monoclinic Ca3HfZr2N6 (C2/m), calcium on the zirconium site (Ca_Zr), at the defect's most favorable μ limit by r2SCAN with HSE06 band edges (remark: further charges may be stable) => formation energy in the 0 charge state with the Fermi level at the valence band maximum 2.75 eV, formation energy in the -1 charge state with the Fermi level at the valence band maximum 2.76 eV, formation energy in the -2 charge state with the Fermi level at the valence band maximum 2.76 eV
CaAuGa (Pnma) by r²SCAN => compression modulus 72 GPa
CaPt4Ge12 (Im-3) by r²SCAN => reflectivity (450 nm) 51 %, reflectivity (550 nm) 45 %, reflectivity (633 nm) 45 %, reflectivity (650 nm) 48 %
amorphous Ga0.14Ge0.23S0.63 by HSE06 (remark: a learned potential made the glass) => calculated bandgap without tail states 2.922 eV
orthorhombic AuV2S4 (Imm2) by r2SCAN shifted to the HSE06 gap => refractive index n (λ → ∞) 3.44, electronic dielectric constant 11.9, refractive index at 589 nm 3.15, Δn (long-wavelength limit) 0.539, birefringence value (Δn) at λ = 589 nm 0.345, direct optical absorption onset E_onset at 1 μm⁻¹ 1.28 eV
alpha-copper(II) orthovanadate (P-1) by r²SCAN => constant-volume specific heat (Cv, 298 K) 0.573 J/g·K
monoclinic Ba3RhAu (P2_1/m) by r²SCAN => avg. Im ε_inter for λ from 800 to 2500 nm 19
monoclinic Hg4Mg2SeTe5 (Cm) by PBEsol => ΔHf -0.39 eV per atom
rhombohedral Ga6O (R-3m) by PBEsol => compression modulus 58 GPa
orthorhombic Sr5Si2As6 (Pbam) by HSE06 => calculated minimum vertical gap between the valence and conduction bands 0.34 eV, calculated band gap with SOC 0.21 eV, calculated smallest same-k valence-to-conduction gap with SOC 0.29 eV
triclinic Ba3(PSe4)(PO4) (P-1), at 300 kelvin by r²SCAN => phonon frequency at which cumulative κ_lat reaches 50% of the total 32 cm-1, phonon frequency at which cumulative κ_lat reaches 90% of the total 132 cm-1
perovskite SrHfS3 (Pnma), P on S's site by the study of a defect (r2SCAN+rVV10, along one configuration coordinate) => RT width of the acceptor PL band 0.38 eV, total Huang-Rhys (HR) factor of the defect centre 17.9
tetragonal BiGaRuO6 (P4_2nm) by r²SCAN => G-modulus 90.1 GPa, E-modulus 231 GPa, ν 0.28, theoretical density 7.61 g/cm^3, bulk modulus of elasticity 173 GPa, AU 1.8
orthorhombic Nb3W2Mo (Cmmm) by r²SCAN => density of states at the Fermi energy including spin-orbit interaction 0.55 per eV per atom
hexagonal BaAgSi(11-20) surface (P6_3/mmc), t_film = 10.9 Å by r²SCAN => work function 3.11 eV
Na3ScCr2O6 (C2/m) by r2SCAN+U => me* 4.70 m₀